{"formula": "tetragonal RuPdPt2", "sg": "P4/mmm", "xc": "DFT-r2SCAN", "mean interband ε2 from 800 to 2500 nm": 96}
{"formula": "HfZr2NiRh2Al3", "sg": "Amm2", "xc": "DFT-r2SCAN", "mean interband ε2 from 800 to 2500 nm": 30}
{"formula": "trigonal Hf3TaAl2C2", "sg": "P3m1", "xc": "DFT-r2SCAN", "mean interband ε2 from 800 to 2500 nm": 26}
{"formula": "Y2CoRh", "sg": "P4/mmm", "xc": "DFT-r2SCAN", "mean interband ε2 from 800 to 2500 nm": 30}
{"formula": "YNiGe2", "sg": "Immm", "xc": "DFT-r2SCAN", "mean interband ε2 from 800 to 2500 nm": 25}
{"formula": "monoclinic Ca3Au2Sn2", "sg": "C2/m", "xc": "DFT-r2SCAN", "mean interband ε2 from 800 to 2500 nm": 18}
{"formula": "rhombohedral UPuN2", "sg": "R-3m", "xc": "DFT-r2SCAN", "mean interband ε2 from 800 to 2500 nm": 20}
{"formula": "trigonal Ti3Ni4Zn2", "sg": "P-3m1", "xc": "DFT-r2SCAN", "mean interband ε2 from 800 to 2500 nm": 45}
{"formula": "hexagonal TiPdP", "sg": "P-62m", "xc": "DFT-r2SCAN", "mean interband ε2 from 800 to 2500 nm": 25}
{"formula": "tetragonal Rh2NbSi", "sg": "P4/mmm", "xc": "DFT-r2SCAN", "mean interband ε2 from 800 to 2500 nm": 24}
{"formula": "hexagonal Ta2AgAl3", "sg": "P63/mmc", "xc": "DFT-r2SCAN", "mean interband ε2 from 800 to 2500 nm": 36}
{"formula": "CaRuGe2", "sg": "P21/m", "xc": "DFT-r2SCAN", "mean interband ε2 from 800 to 2500 nm": 23}
{"formula": "orthorhombic AcGa", "sg": "Cmcm", "xc": "DFT-r2SCAN", "mean interband ε2 from 800 to 2500 nm": 34}
{"formula": "hexagonal Sc2Ni", "sg": "P-62m", "xc": "DFT-r2SCAN", "mean interband ε2 from 800 to 2500 nm": 22}
{"formula": "tetragonal LaYNi2B2N2", "sg": "P4mm", "xc": "DFT-r2SCAN", "mean interband ε2 from 800 to 2500 nm": 15}
{"formula": "orthorhombic ZrSe", "sg": "Pnma", "xc": "DFT-r2SCAN", "mean interband ε2 from 800 to 2500 nm": 25}
{"formula": "orthorhombic HfZr2Ni4Ge4", "sg": "Immm", "xc": "DFT-r2SCAN", "mean interband ε2 from 800 to 2500 nm": 32}
{"formula": "NiIn2", "sg": "Fddd", "xc": "DFT-r2SCAN", "mean interband ε2 from 800 to 2500 nm": 47}
{"formula": "tetragonal Rh2InGa2", "sg": "P4/mbm", "xc": "DFT-r2SCAN", "mean interband ε2 from 800 to 2500 nm": 25}
{"formula": "trigonal HfNbSnB", "sg": "P-3m1", "xc": "DFT-r2SCAN", "mean interband ε2 from 800 to 2500 nm": 29}
{"formula": "tetragonal HfCoGa5", "sg": "P4/mmm", "xc": "DFT-r2SCAN", "mean interband ε2 from 800 to 2500 nm": 25}
{"formula": "YTiGe", "sg": "P4/nmm", "xc": "DFT-r2SCAN", "mean interband ε2 from 800 to 2500 nm": 17}
{"formula": "monoclinic Ba2Au7Ga2", "sg": "C2/m", "xc": "DFT-r2SCAN", "mean interband ε2 from 800 to 2500 nm": 31}
{"formula": "orthorhombic Ba2ScP2", "sg": "Ibam", "xc": "r²SCAN+rVV10", "mean interband ε2 from 800 to 2500 nm": 6.8}
{"formula": "tetragonal Y4Bi2N", "sg": "I4/mmm", "xc": "r²SCAN+rVV10", "mean interband ε2 from 800 to 2500 nm": 21}
{"formula": "tetragonal Ta2NbRh3", "sg": "P4/mmm", "xc": "DFT-r2SCAN", "mean interband ε2 from 800 to 2500 nm": 23}
{"formula": "monoclinic Sm3Pt7Sb4", "sg": "C2/m", "xc": "DFT-r2SCAN", "mean interband ε2 from 800 to 2500 nm": 26}
{"formula": "tetragonal HfGeTe", "sg": "P4/nmm", "xc": "DFT-r2SCAN", "mean interband ε2 from 800 to 2500 nm": 7.6}
{"formula": "tetragonal Sc4AsSe3", "sg": "I4/mmm", "xc": "DFT-r2SCAN", "mean interband ε2 from 800 to 2500 nm": 9.6}
{"formula": "orthorhombic Ta2Ru3Rh3", "sg": "Pmmm", "xc": "DFT-r2SCAN", "mean interband ε2 from 800 to 2500 nm": 41}
{"formula": "monoclinic Sr3Au2Sb2", "sg": "C2/m", "xc": "r²SCAN+rVV10", "mean interband ε2 from 800 to 2500 nm": 9.1}
{"formula": "monoclinic SrRh2Sb2", "sg": "C2/m", "xc": "DFT-r2SCAN", "mean interband ε2 from 800 to 2500 nm": 18}